Computed values

We ran DFT-r2SCAN on MgCu2-type YbPt₂ and found that its volume of the conventional unit cell is 441.8 Å³ and its number of atoms in the cell is 24.
We ran DFT-PBEsol on η-Zr₃Zn₃O and found that its conventional cell volume (Z = 16) is 1720 Å³.
When TiCrRu₆ (P4/mmm) is calculated with DFT-r2SCAN, the cell volume (8 atoms) is 108.7 Å³.
We ran DFT-r2SCAN on CuMnIn₄S₈ (R3m) and found that its unit cell volume (hexagonal axes) is 896.3 Å³ and its number of atoms in the cell is 42.
When In₂Ga₂AlSb₅ (R3m) is calculated with DFT-HSE06, the unit-cell volume (hexagonal axes) is 942.8 Å³ and the number of atoms in the cell is 30.
We ran MACE-MPA-0 (machine-learned potential) on Al3NPAs (P3m1) and found that its unit cell volume is 106.5 Å³, its number of formula units Z is 1 and its volume per atom is 17.75 Å³.
We ran DFT-r2SCAN on Bi₃IrO₇ (P-1) and found that its unit cell volume is 319.0 Å³ and its number of atoms in the cell is 22.
When Pd₄InGaAl₄ (C2/m) is calculated with HSE12s, the unit-cell volume is 333.6 Å³ and the number of formula units Z is 2.
When CaLa₃ON₃ (R3m) is calculated with r2SCAN+rVV10, the volume of the conventional unit cell (hexagonal axes, Z = 3) is 420.5 Å³.
We ran PET-OMat-S (machine-learned potential) on Pt (platinum) (Fm-3m) and found that its unit cell volume is 62.51 Å³, its number of atoms in the cell is 4 and its volume per atom is 15.63 Å³.
We ran HSE03 on Pd₅AuC₂ (C2) and found that its unit cell volume (16 atoms) is 215.6 Å³.
We ran HSE06+D3 on skutterudite CeFe₄P₁₂ and found that its unit cell volume is 443.0 Å³ and its number of formula units Z is 2.
When MgTiIrRh (F-43m) is calculated with HISS, the volume of the conventional unit cell is 227.0 Å³ and the number of formula units Z is 4.
When TaPt (P4/mmm) is calculated with DFT-r2SCAN, the unit-cell volume (Z = 1) is 32.24 Å³.
We ran DFT-r2SCAN on Ti₄H₃ (P-4m2) and found that its volume of the unit cell is 77.63 Å³, its number of atoms in the cell is 7 and its volume per atom is 11.09 Å³.
We ran DFT-HSE06 on CoNiCd₂ (P4/mmm) and found that its volume of the conventional unit cell is 58.75 Å³ and its number of formula units Z is 1.
We ran DFT-PBEsol on Al₄Se₃S₂ (C2/m) and found that its cell volume V is 347.9 Å³ and its number of formula units Z is 2.
We ran DFT-r2SCAN on K₂GeBr₆ (Fm-3m) and found that its cell volume is 1126 Å³, its number of atoms in the cell is 36 and its volume per atom is 31.28 Å³.
We ran DFT-PBE on PdIn₂Cu₃Sn₂ (Pm) and found that its conventional cell volume (Z = 1) is 154.8 Å³.
We ran DFT-r2SCAN on AgGa₃Al (Pmma) and found that its unit cell volume (10 atoms) is 180.0 Å³.
We ran PET-MAD-S 1.6 (machine-learned potential) on AgHg₂InSe₄ (P1) and found that its unit cell volume is 461.6 Å³ and its number of formula units Z is 2.
When Al₄TeSe₂S (P3m1) is calculated with r2SCAN+D3(BJ), the volume of the unit cell is 204.5 Å³ and the number of atoms in the cell is 8.
We ran r2SCAN+rVV10 on In₂Sn₂O₅ (P-3m1) and found that its unit cell volume (9 atoms) is 129.4 Å³.
We ran DFT-PBEsol on KLaTi₂O₆ (Pmm2) and found that its volume of the unit cell (10 atoms) is 118.2 Å³.